Computed values

Q: What does r2SCAN give for La2Ir2Al (space group Cmce, no. 64)?
A: The E above hull is 30 meV/atom, the cohesive energy of the solid is 5.99 eV per atom, the DOS at E_F is 0.79 per eV per atom, the γ_band is 9.35 mJ/(mol K²), the ρ is 10.25 g/cm^3 and the ΔE_f with SOC is -0.834 eV per atom.